First-principles data

orthorhombic KCuPO₄ (potassium copper phosphate) (space group #64), T/K = 600; r2SCAN; cubic anharmonic force as a percentage of the harmonic force at classical thermal displacements: 22; 100 × τ_4ph⁻¹/τ_total⁻¹ for heat-carrying modes: 29; percentage contribution of tunneling to thermal conductivity: 35
monoclinic Mn₂VO₃(PO₄) (space group #8), T/K = 300; r2SCAN+U; cubic anharmonic force as a percentage of the harmonic force at classical thermal displacements: 14; 100 × τ_4ph⁻¹/τ_total⁻¹ for heat-carrying modes: 19; percentage contribution of tunneling to thermal conductivity: 15
cubic MgCr₂Se₄ (space group #227), T/K = 300; r2SCAN; cubic anharmonic force as a percentage of the harmonic force at classical thermal displacements: 17; 100 × τ_4ph⁻¹/τ_total⁻¹ for heat-carrying modes: 5; percentage contribution of tunneling to thermal conductivity: 2
orthorhombic NaGe₃P₃ (space group #26), T/K = 300; r2SCAN; cubic anharmonic force as a percentage of the harmonic force at classical thermal displacements: 16; 100 × τ_4ph⁻¹/τ_total⁻¹ for heat-carrying modes: 12; percentage contribution of tunneling to thermal conductivity: 2
hexagonal CsVI₃ (space group #194), T/K = 300; r2SCAN+U+rVV10; cubic anharmonic force as a percentage of the harmonic force at classical thermal displacements: 27; 100 × τ_4ph⁻¹/τ_total⁻¹ for heat-carrying modes: 26; percentage contribution of tunneling to thermal conductivity: 12
alpha-NbPt₃, T/K = 300; r2SCAN; cubic anharmonic force as a percentage of the harmonic force at classical thermal displacements: 16; 100 × τ_4ph⁻¹/τ_total⁻¹ for heat-carrying modes: 7; percentage contribution of tunneling to thermal conductivity: 3
MnOF (space group P41212), at 300 K; r2SCAN+U; cubic anharmonic force as a percentage of the harmonic force at classical thermal displacements: 15; 100 × τ_4ph⁻¹/τ_total⁻¹ for heat-carrying modes: 10; percentage contribution of tunneling to thermal conductivity: 4
2H-tungsten(IV) selenide, T/K = 300; r2SCAN+rVV10; cubic anharmonic force as a percentage of the harmonic force at classical thermal displacements: 12; 100 × τ_4ph⁻¹/τ_total⁻¹ for heat-carrying modes: 2; percentage contribution of tunneling to thermal conductivity: 0.00
monoclinic Ni₂PdF₈ (space group #12), T/K = 600; r2SCAN+U; cubic anharmonic force as a percentage of the harmonic force at classical thermal displacements: 24; 100 × τ_4ph⁻¹/τ_total⁻¹ for heat-carrying modes: 26; percentage contribution of tunneling to thermal conductivity: 19
ZrCoBi (space group F-43m), at 600 K; r2SCAN; cubic anharmonic force as a percentage of the harmonic force at classical thermal displacements: 18; 100 × τ_4ph⁻¹/τ_total⁻¹ for heat-carrying modes: 8; percentage contribution of tunneling to thermal conductivity: 1
orthorhombic TbAsSe (space group #62), T/K = 600; r2SCAN; cubic anharmonic force as a percentage of the harmonic force at classical thermal displacements: 24; 100 × τ_4ph⁻¹/τ_total⁻¹ for heat-carrying modes: 14; percentage contribution of tunneling to thermal conductivity: 5
paracelsian (barium aluminum silicate), T/K = 600; r2SCAN; cubic anharmonic force as a percentage of the harmonic force at classical thermal displacements: 19; 100 × τ_4ph⁻¹/τ_total⁻¹ for heat-carrying modes: 14; percentage contribution of tunneling to thermal conductivity: 34
rhombohedral CrP₂Se₆ (space group #146), T/K = 300; r2SCAN+rVV10; cubic anharmonic force as a percentage of the harmonic force at classical thermal displacements: 19; 100 × τ_4ph⁻¹/τ_total⁻¹ for heat-carrying modes: 6; percentage contribution of tunneling to thermal conductivity: 2
rhombohedral Cu₃VSeS₃ (space group #160), T/K = 600; r2SCAN; cubic anharmonic force as a percentage of the harmonic force at classical thermal displacements: 27; 100 × τ_4ph⁻¹/τ_total⁻¹ for heat-carrying modes: 21; percentage contribution of tunneling to thermal conductivity: 2
orthorhombic Ba₂ScInS₅ (space group #36), T/K = 300; r2SCAN+rVV10; cubic anharmonic force as a percentage of the harmonic force at classical thermal displacements: 20; 100 × τ_4ph⁻¹/τ_total⁻¹ for heat-carrying modes: 6; percentage contribution of tunneling to thermal conductivity: 7
orthorhombic Ag₂O₃ (silver sesquioxide) (space group #43), T/K = 600; r2SCAN; cubic anharmonic force as a percentage of the harmonic force at classical thermal displacements: 22; 100 × τ_4ph⁻¹/τ_total⁻¹ for heat-carrying modes: 12; percentage contribution of tunneling to thermal conductivity: 4
gamma-sodium ferrite, T/K = 300; r2SCAN+U; cubic anharmonic force as a percentage of the harmonic force at classical thermal displacements: 20; 100 × τ_4ph⁻¹/τ_total⁻¹ for heat-carrying modes: 12; percentage contribution of tunneling to thermal conductivity: 12
Mo3B2 (space group P4/mbm), at 600 K; r2SCAN; cubic anharmonic force as a percentage of the harmonic force at classical thermal displacements: 16; 100 × τ_4ph⁻¹/τ_total⁻¹ for heat-carrying modes: 13; percentage contribution of tunneling to thermal conductivity: 1
monoclinic Sr₂LaPtO₆ (space group #14), T/K = 600; r2SCAN; cubic anharmonic force as a percentage of the harmonic force at classical thermal displacements: 21; 100 × τ_4ph⁻¹/τ_total⁻¹ for heat-carrying modes: 15; percentage contribution of tunneling to thermal conductivity: 35
monoclinic Fe₂O₂(TeO₃) (space group #14), T/K = 600; r2SCAN+U; cubic anharmonic force as a percentage of the harmonic force at classical thermal displacements: 22; 100 × τ_4ph⁻¹/τ_total⁻¹ for heat-carrying modes: 7; percentage contribution of tunneling to thermal conductivity: 29
monoclinic InBr₃ (indium tribromide) (space group #12), T/K = 600; r2SCAN+rVV10; cubic anharmonic force as a percentage of the harmonic force at classical thermal displacements: 28; 100 × τ_4ph⁻¹/τ_total⁻¹ for heat-carrying modes: 20; percentage contribution of tunneling to thermal conductivity: 19
cubic TiFeRuSn (space group #216), T/K = 600; r2SCAN; cubic anharmonic force as a percentage of the harmonic force at classical thermal displacements: 18; 100 × τ_4ph⁻¹/τ_total⁻¹ for heat-carrying modes: 8; percentage contribution of tunneling to thermal conductivity: 2
rhombohedral FeIn(BO₃)₂ (space group #148), T/K = 300; r2SCAN+U; cubic anharmonic force as a percentage of the harmonic force at classical thermal displacements: 13; 100 × τ_4ph⁻¹/τ_total⁻¹ for heat-carrying modes: 3; percentage contribution of tunneling to thermal conductivity: 2
TmAgTe2 (space group P-421m), at 300 K; r2SCAN+rVV10; cubic anharmonic force as a percentage of the harmonic force at classical thermal displacements: 23; 100 × τ_4ph⁻¹/τ_total⁻¹ for heat-carrying modes: 13; percentage contribution of tunneling to thermal conductivity: 12